Within r²SCAN, AgCr4SnSe8 in F-43m (at 600 K) is found to have a phonon frequency below which 50% of the heat is carried of 36 cm-1 and a phonon frequency below which 90% of the heat is carried of 103 cm-1.
Within r²SCAN, AuCrS2 in R-3m (temperature: 600 K) is found to have a phonon frequency below which 50% of the heat is carried of 78 cm-1 and a phonon frequency below which 90% of the heat is carried of 195 cm-1.
orthorhombic Cs$_{2}$MnSnTe$_{4}$ in Fddd, no. 70 (T = 300 K) was studied in r2SCAN+rVV10, where its phonon frequency below which 50% of the heat is carried equals 25 cm-1 and its phonon frequency below which 90% of the heat is carried equals 177 cm-1.
trigonal La$_{6}$MgGe$_{2}$S$_{14}$ in P3, no. 143 (T = 600 K) was studied in r²SCAN, where its phonon frequency below which 50% of the heat is carried equals 36 cm-1 and its phonon frequency below which 90% of the heat is carried equals 74 cm-1.
Within r²SCAN, M'-YTaO$_{4}$ (T = 600 K) is found to have a phonon frequency below which 50% of the heat is carried of 78 cm-1 and a phonon frequency below which 90% of the heat is carried of 407 cm-1.
Within r2SCAN+U, K4MnMo4O15 in P-3 (at 300 K) is found to have a phonon frequency below which 50% of the heat is carried of 34 cm-1 and a phonon frequency below which 90% of the heat is carried of 141 cm-1.
Within r2SCAN+rVV10, CdAs2 in P41212 (at 600 K) is found to have a phonon frequency below which 50% of the heat is carried of 25 cm-1 and a phonon frequency below which 90% of the heat is carried of 82 cm-1.
Within r2SCAN+rVV10, tetragonal ordered MgTe$_{0.5}$S$_{0.5}$ in I$\bar{4}$2d, no. 122 (T = 300 K) is found to have a phonon frequency below which 50% of the heat is carried of 36 cm-1 and a phonon frequency below which 90% of the heat is carried of 86 cm-1.